Calculated properties

2H-tungsten(IV) telluride
functional: r2SCAN
cell volume (6 atoms): 162.4 Å³

Al1 Pt4 Y1 (space group I4/mmm)
functional: r2SCAN
volume of the unit cell: 390.2 Å³
number of formula units Z: 4
volume per atom: 16.26 Å³